Calculated properties

BiZn2K2P [Pmm2, #25] was studied in r2SCAN+rVV10, where its total magnetic moment equals 0.00 μB per formula unit.
Within r2SCAN+rVV10, SrSbO2Cl [Cmcm] is found to have a net magnetic moment of 0.00 μB per formula unit.
Cr5Si [Cmmm, #65] was studied in DFT (r2SCAN), where its total magnetic moment equals 0.00 μB per formula unit.
Within r2SCAN+rVV10, GeS2 [I-4, #82] is found to have a total magnetic moment of 0.00 μB/formula unit.
Cu2InMnSe4 [I-42m] was studied in DFT (r2SCAN), where its M_tot per f.u. equals 4.0 Bohr magnetons.
Within hybrid DFT (HSE06), Tl5LiO8 [F-43m, #216] is found to have a total spin moment of 0.00 μB per formula unit.
Within DFT (r2SCAN), In4Pa2O11 [P2] is found to have a magnetic moment of 0.00 μB per formula unit.
Fe2CoCu [Cmmm] was studied in DFT (PBE) (remark: another spin order may be lower), where its total spin moment equals 6.67 μB/formula unit.
Within r2SCAN+U, Zn2CrTa2O8 [P-1] is found to have a total magnetic moment of 0.00 μB per formula unit.
ZnPt2Ge3 [Pn-3m, #224] was studied in DFT (PBEsol), where its total magnetic moment equals 0.00 μB per formula unit.
Mo7CrS16 [P-6m2, #187] was studied in r2SCAN+rVV10, where its net moment equals 0.00 μB/formula unit.
Within HISS, AlCo4W [P-3m1, #164] (remark: another spin order may be lower) is found to have a magnetic moment per formula unit of 7.78 μB.
Zn2(AsO3)(OH) [P1] was studied in DFT (r2SCAN), where its magnetic moment per formula unit equals 0.00 μB.
Within DFT (r2SCAN), Ti2MgO4 [P41212, #92] is found to have a magnetic moment of 0.00 μB/formula unit.
V2Li7O2Cl9 [C2/m, #12] was studied in r2SCAN+U+rVV10 (remark: the magnetic order is undecided), where its magnetic moment per formula unit equals 4.0 μB.
Within DFT (r2SCAN), TlCsO2 [C2/c, #15] is found to have a total moment μ_tot of 0.00 μB per formula unit.
Ga3Mn8Ge [Amm2, #38] was studied in hybrid DFT (HSE06) (remark: another spin order may be lower), where its magnetic moment equals 31.46 μB per formula unit.
Within r2SCAN+rVV10, MoTa3S8 [P63/mmc, #194] (remark: the magnetic order is undecided) is found to have a magnetic moment of 0.00 μB per formula unit.
Within DFT (r2SCAN), Mn2C [Pnnm, #58] is found to have a magnetic moment of 5.30 μB per formula unit.
Mn2TiO2F4 [P42nm] was studied in r2SCAN+U, where its total moment μ_tot equals 0.00 μB per formula unit.
Mg4MnTaN6 [C2] was studied in DFT (r2SCAN), where its net magnetic moment equals 2.17 μB/formula unit.
BeIr [P213, #198] was studied in DFT (PBE), where its M_tot per f.u. equals 0.00 Bohr magnetons.
Within r2SCANh, NiBi2O6 [P42/mnm, #136] (remark: the magnetic order is undecided) is found to have a magnetic moment of 0.00 μB/formula unit.
Within DFT (r2SCAN), TiHfSr2O6 [I4/m, #87] is found to have a net magnetic moment of 0.00 μB/formula unit.
Within DFT (r2SCAN), VB [R-3m, #166] is found to have a total spin moment per formula unit of 0.00 μB.
Sc2Cu2Ba4O9 [Fmmm, #69] was studied in DFT (r2SCAN), where its magnetic moment per formula unit equals 0.00 μB.
Within DFT (r2SCAN), BaCu4CdO4 [C2221] is found to have a magnetic moment per formula unit of 0.00 μB.
PtEr [Pnma, #62] was studied in DFT (r2SCAN) (remark: 4f moments left out), where its net moment equals 0.00 μB/formula unit.
Within DFT (r2SCAN), ZrV2Mo [Immm] is found to have a magnetic moment of 0.00 μB/formula unit.
Sc3Se2S2 [C2/m, #12] was studied in r2SCAN+rVV10, where its net magnetic moment equals 0.00 μB/formula unit.
MnNaO2 [P2/c, #13] was studied in AM05, where its total moment μ_tot equals 0.00 μB per formula unit.
Within DFT (r2SCAN), PtFe3Nb2 [P63/mmc, #194] is found to have a magnetic moment per formula unit of 0.00 μB.